Within r²SCAN+U, a neutral O vacancy in La2FeCrO6 [P21/c] is found to have a change of the net moment by a vacancy of 0.00 μB.